Simulation summary

* AuCdSn8 in C222: PET-OMat-S (machine-learned potential) volume of the conventional unit cell 546.3 Å³, number of atoms in the cell 20
* Al2NiMgYLi in Cmcm, no. 63: PBE unit cell volume (24 atoms) 455.8 Å³, volume per atom 18.99 Å³
* CuW4 in I4/mmm, no. 139: r2SCAN+SOC unit cell volume (10 atoms) 151.4 Å³, volume per atom 15.14 Å³
* Pt5Fe4 in I4/mmm, no. 139: MEAM (force field) unit cell volume (Z = 2) 246.1 Å³